Formula; Space group; Method; Result
Ag₃Sb₁₁; Cm; DFT-PBEsol; cell volume (Z = 2) 899.6 Å³
ScZr₃N₄; Pm3̄m; N12; "cell volume (Z = 1) 92.08 Å³; volume per atom 11.51 Å³"
Sr₃Ca₃Ag₄Zn₂; C2/m; DFT-PBEsol; "unit cell volume 626.1 Å³; number of formula units Z 2"
CsGdMgTe3; Cmcm; r2SCAN+rVV10; "volume of the conventional unit cell 900.5 Å³; number of atoms in the cell 24"
ZrTiAs₂; P4/mmm; DFT (r2SCAN); "unit cell volume 76.92 Å³; number of atoms in the cell 4; volume per atom 19.23 Å³"
NiCoO₂; R3̄m; MACE-MPA-0 (machine-learned potential); "volume of the unit cell (hexagonal axes) 125.7 Å³; number of atoms in the cell 12"
FeCo₃Pd₂; P3m1; EAM (force field); "volume of the unit cell (12 atoms) 151.4 Å³; volume per atom 12.61 Å³"
KHSeO3; P-1; DFT-PBEsol; conventional cell volume (12 atoms) 169.2 Å³
NbRuIrCu; Pmmm; optB88-vdW; unit-cell volume (4 atoms) 58.25 Å³
Ag₃CrF₆; R3̄c; DFT (r2SCAN); "volume of the unit cell (hexagonal axes) 870.0 Å³; number of atoms in the cell 60"
GaNb2VO8; P21212; DFT (r2SCAN); cell volume V (Z = 2) 256.3 Å³
MgSiPAs; I2₁2₁2₁; DFT-PBEsol; "conventional cell volume 351.6 Å³; number of formula units Z 4"
C6H15SSb; P31c; r2SCAN+rVV10; "unit-cell volume 447.6 Å³; number of formula units Z 2; volume per atom 9.730 Å³"
Pa3Ru7P4; C2/m; DFT (r2SCAN); "volume of the unit cell 441.6 Å³; number of atoms in the cell 28"
ZrV₄Hf; F4̄3m; hybrid DFT (HSE06); "unit-cell volume 385.9 Å³; number of atoms in the cell 24"
CsB₂F₇; P1̄; DFT-PBEsol; unit-cell volume (Z = 2) 354.0 Å³